With DFT-PBEsol, we obtain for Li2ZrF6 (P-31m) a unit cell volume of 99.54 Å³ and a number of atoms in the cell of 9.
Calculations on Na2Zn3(SeO3)4 (No. 15) with vdW-DF3-opt2 yield a volume of the unit cell of 1186 Å³ and a number of atoms in the cell of 84.
Calculations on Sr2ZrSnO6 (No. 12) with DFT-PBE yield a volume of the unit cell (Z = 2) of 279.7 Å³.
Calculations on Ge4Sn (R3m) with DFT-HSE06 yield a volume of the unit cell (hexagonal axes) of 759.3 Å³ and a number of formula units Z of 6.
Calculations on antifluorite magnesium germanide with DFT (LDA) yield a unit cell volume of 250.7 Å³, a number of formula units Z of 4 and a volume per atom of 20.89 Å³.
With DFT-HSE06, we obtain for Sn3ZnSeTe3 (No. 38) a conventional cell volume (16 atoms) of 495.1 Å³ and a volume per atom of 30.94 Å³.
Calculations on TaWMoRu (No. 216) with AM05 yield a unit-cell volume of 246.9 Å³ and a number of formula units Z of 4.
With DFT-PBEsol, we obtain for ordered InAs0.8Sb0.2 (No. 82) a cell volume of 584.3 Å³ and a number of atoms in the cell of 20.